Calculated properties

When a Sr–Si defect pair (Sr<sub>Zr</sub>–Si<sub>Zr</sub>) in monoclinic zirconia (P2<sub>1</sub>/c, monoclinic) is calculated with DFT-r2SCAN (remark: a level of Si_Zr–Sr_Zr may be missing), the binding energy E<sub>b</sub> for (Si<sub>Zr</sub>–Sr<sub>Zr</sub>)<sup>-2</sup> formed from Si<sub>Zr</sub><sup>0</sup> + Sr<sub>Zr</sub><sup>-2</sup> (positive means attraction) is 0.89 eV.

We ran r²SCAN+U on TiNiY<sub>2</sub>O<sub>6</sub> (R3, rhombohedral) and found that its largest spin magnetic moment in an atom-centered sphere is 1.69 Bohr magnetons.